Simulation summary

compound & space group & functional & result \\
\hline
YLuSi$_{2}$O$_{7}$ & C2 & DFT (PBE) & unit cell volume 288.8 Å³; number of formula units Z 2 \\
SrCaSnPbTe4 & P2/m & PET-MAD-S 1.6 (machine-learned potential) & unit cell volume (8 atoms) 275.7 Å³ \\
aluminum molybdenum vanadium nitride Al$_{2}$MoVN$_{4}$ & P3m1 & r2SCAN meta-GGA & unit cell volume 72.07 Å³; number of atoms in the cell 8; volume per atom 9.009 Å³ \\
HgGa$_{2}$GeAs$_{4}$ & I$\bar{4}$2m & r2SCAN+rVV10 & unit cell volume 378.9 Å³; number of formula units Z 2 \\
ordered Cd$_{1.5}$Mg$_{0.5}$SnO$_{4}$ & Pm & DFT (PBEsol) & unit cell volume (14 atoms) 171.6 Å³; volume per atom 12.26 Å³ \\
potassium beryllium oxide K$_{2}$BeO$_{2}$ & P2$_{1}$/c & r2SCAN+rVV10 & unit cell volume (Z = 4) 311.0 Å³; volume per atom 15.55 Å³ \\
zinc hafnium selenide Zn$_{2}$HfSe$_{4}$ & I$\bar{4}$ & r2SCAN+rVV10 & unit cell volume (Z = 2) 357.1 Å³ \\
tantalum niobium tungsten carbide TaNb$_{2}$W$_{3}$C$_{5}$ & Cm & DFT (PBEsol) & unit cell volume 251.2 Å³; number of atoms in the cell 22 \\
TaCo$_{2}$Cu intermetallic & Fm$\bar{3}$m & HSE06 hybrid DFT & unit cell volume (Z = 4) 193.7 Å³ \\
rock-salt NaCl & - & MACE-MPA-0 (machine-learned potential) & unit cell volume (8 atoms) 186.5 Å³ \\
tantalum tungsten nickel nitride Ta$_{3}$WNi$_{2}$N & P4mm & r2SCAN meta-GGA & unit cell volume (7 atoms) 95.41 Å³ \\
Hf2FeN2 & I4/mmm & DFT (PBEsol) & unit cell volume 113.5 Å³; number of atoms in the cell 10 \\
ZrNb intermetallic & Fd$\bar{3}$m & DFT-LDA & unit cell volume (16 atoms) 304.7 Å³ \\
titanium tungsten niobium carbide TiWNbC$_{2}$ & R3m & r2SCAN meta-GGA & unit cell volume (hexagonal axes, 15 atoms) 182.1 Å³; volume per atom 12.14 Å³ \\
ZnTa2O6 & Imm2 & HSE06 hybrid DFT & unit cell volume (Z = 2) 217.0 Å³ \\
ordered Cd$_{0.75}$Hg$_{0.25}$S$_{0.75}$Se$_{0.25}$ & Pm & PET-OMat-S+D3(BJ) (machine-learned potential) & unit cell volume 210.0 Å³; number of atoms in the cell 8; volume per atom 26.25 Å³ \\
GePbCSn & P3m1 & AM05 & unit cell volume 89.28 Å³; number of atoms in the cell 4 \\
lanthanum yttrium aluminum oxide LaYAl$_{2}$O$_{6}$ & I$\bar{4}$2m & DFT (PBE) & unit cell volume 214.2 Å³; number of formula units Z 2; volume per atom 10.71 Å³ \\
PtLi$_{4}$ intermetallic & Im$\bar{3}$m & DFT (PBEsol) & unit cell volume (Z = 2) 192.2 Å³; volume per atom 19.22 Å³ \\
hafnium gold zinc carbide Hf$_{4}$AuZnC$_{2}$ & P$\bar{6}$m2 & MACE-MPA-0 (machine-learned potential) & unit cell volume 131.4 Å³; number of formula units Z 1 \\
LiUBrF$_{4}$ & C2/m & r2SCAN+U & unit cell volume 504.3 Å³; number of atoms in the cell 28 \\
NdYTe2 & R3m & r2SCAN+rVV10 & unit cell volume (hexagonal axes, Z = 3) 365.2 Å³ \\
La3InO6 & R-3 & HSEsol & unit cell volume (hexagonal axes, Z = 6) 984.6 Å³ \\
Cs$_{8}$AuTl$_{6}$In$_{5}$ intermetallic & C2/c & r2SCAN+rVV10 & unit cell volume (Z = 4) 3416 Å³ \\
calcium lanthanum telluride CaLa$_{2}$Te$_{4}$ & I$\bar{4}$2d & DFT (PBEsol) & unit cell volume (28 atoms) 860.4 Å³ \\
Mg4TaN4 & C2/m & r2SCAN meta-GGA & unit cell volume (Z = 6) 641.0 Å³ \\
MoSiAs & P4/nmm & MACE-MPA-0 (machine-learned potential) & unit cell volume (6 atoms) 92.74 Å³ \\
Co$_{4}$Cu$_{5}$Ni intermetallic & P2/m & PET-OMat-S (machine-learned potential) & unit cell volume (10 atoms) 113.6 Å³ \\
ordered TiW$_{0.5}$Mo$_{0.5}$Co$_{4}$ & P3m1 & EAM (force field) & unit cell volume 155.7 Å³; number of atoms in the cell 12; volume per atom 12.98 Å³ \\
ordered Zr$_{0.6}$Ti$_{0.4}$N & I4/mmm & DFT (PBEsol) & unit cell volume (20 atoms) 218.6 Å³ \\
Fe$_{7}$Ga intermetallic & I4/mmm & HSE06 hybrid DFT & unit cell volume 202.3 Å³; number of atoms in the cell 16; volume per atom 12.64 Å³ \\
15R-carborundum & R3m & DFT (PBE) & unit cell volume (hexagonal axes, 30 atoms) 322.8 Å³ \\